Computed values

compound, symmetry, method, calculated minimum direct band gap [eV]
triclinic CuMnO3 (copper manganese oxide), No. 2, DFT-HSE06, 2.47